| Compound | Symmetry | Method | Remark | Result |
|---|---|---|---|---|
| CrO<sub>2</sub>Pd | R-3m | GGA-PBE | not the ground state | unit cell volume (hexagonal axes, Z = 3) 138.7 Å³; volume per atom 11.56 Å³ |
| In<sub>2</sub>LuZr<sub>3</sub> | P-3m1 | LDA | - | cell volume 130.4 Å³; number of atoms in the cell 6 |
| AsBGaN | P-6m2 | HSE06+D3 | - | unit cell volume 66.62 Å³; number of atoms in the cell 4 |
| VMoAs2 | P3m1 | r²SCAN | - | unit-cell volume (Z = 2) 125.1 Å³; volume per atom 15.63 Å³ |
| AlNNb | P4/nmm | PET-OMAD-S (machine-learned potential) | - | conventional cell volume (Z = 2) 78.04 Å³ |
| Ca<sub>7</sub>Co<sub>4</sub>N<sub>12</sub>Na<sub>5</sub> | Pm | GGA-PBEsol | - | volume of the unit cell 404.9 Å³; number of formula units Z 1 |
| FeNi | R-3m | GGA-PBEsol | - | cell volume V (hexagonal axes) 64.69 Å³; number of formula units Z 3 |
| GaGd<sub>2</sub>Ni<sub>2</sub> | Immm | r²SCAN | - | unit cell volume 187.3 Å³; number of formula units Z 2; volume per atom 18.73 Å³ |
| AgPd<sub>5</sub>Se | P4/mmm | r2SCAN+rVV10 | - | unit-cell volume 112.4 Å³; number of formula units Z 1 |
| LaP<sub>2</sub>Pd<sub>2</sub>Sr | P-3m1 | HSE | - | unit cell volume (Z = 1) 128.8 Å³ |
| SrAuAg2 | R3m | GGA-PBEsol | - | unit-cell volume (hexagonal axes, 12 atoms) 285.6 Å³ |
| HfO<sub>6</sub>TiZr | P3m1 | GGA-PBEsol | - | unit cell volume 91.63 Å³; number of formula units Z 1; volume per atom 10.18 Å³ |
| InGa4P5 | R3m | r²SCAN | - | unit cell volume (hexagonal axes, 30 atoms) 639.5 Å³; volume per atom 21.32 Å³ |
| AuO<sub>3</sub>Y | Pnma | r²SCAN | - | conventional cell volume (20 atoms) 267.8 Å³; volume per atom 13.39 Å³ |
| fluorite calcium fluoride | - | vdW-DF-cx | - | volume of the conventional unit cell 161.6 Å³; number of atoms in the cell 12 |
| Mg2TiGeO6 | R3 | rigid-ion Morse (force field) | - | volume of the unit cell (hexagonal axes, 30 atoms) 307.3 Å³; volume per atom 10.24 Å³ |